Computed values

CsRhO2 (P63/mmc) / r²SCAN+rVV10 / theoretical density: 7.62 g cm⁻³ / decomposition energy ΔEd (compound minus competing phases): 106 meV per atom / cohesion energy: 4.21 eV atom⁻¹
Li2SO4 (lithium sulfate) (Fddd) / r2SCAN / formation energy from the elements: -2.00 eV atom⁻¹ [experiment: Li2SO4 (β, P21/c): formation enthalpy = -343.33 kcal/mol]
KGeBr3 (potassium germanium bromide) (P2_13) / r2SCAN / calculated band gap: 3.52 eV
AsF5 (arsenic pentafluoride) (I4) / r²SCAN+rVV10 / formation energy from the elements: -2.24 eV atom⁻¹